{"formula": "BiGaN2", "sg": "P3m1", "xc": "LDA", "volume of the conventional unit cell (4 atoms) [Å³]": 61.08}
{"formula": "tetragonal BiSn5Na2", "sg": "I4/mmm", "xc": "WC", "volume of the conventional unit cell [Å³]": 431.1, "number of formula units Z": 2, "volume per atom [Å³]": 26.94}
{"formula": "rhombohedral NiK4P2", "sg": "R-3m", "xc": "r2SCAN+rVV10", "volume of the conventional unit cell (hexagonal axes) [Å³]": 676.0, "number of formula units Z": 3}
{"formula": "orthorhombic AlMnZr", "sg": "Amm2", "xc": "r2SCAN", "volume of the conventional unit cell (Z = 8) [Å³]": 414.2}
{"formula": "rhombohedral TaLaBa2O6", "sg": "R-3", "xc": "SevenNet-0+D3(BJ) (machine-learned potential)", "volume of the conventional unit cell (hexagonal axes) [Å³]": 488.6, "number of formula units Z": 3, "volume per atom [Å³]": 16.29}
{"formula": "Na2AgTlCl6", "sg": "R3", "xc": "LDA", "volume of the conventional unit cell (hexagonal axes, 30 atoms) [Å³]": 699.9}
{"formula": "tetragonal Ru2CaSiP", "sg": "I4mm", "xc": "r2SCAN", "volume of the conventional unit cell [Å³]": 163.3, "number of atoms in the cell": 10}
{"formula": "cubic NiScLiGe", "sg": "F-43m", "xc": "r2SCAN", "volume of the conventional unit cell (Z = 4) [Å³]": 217.4}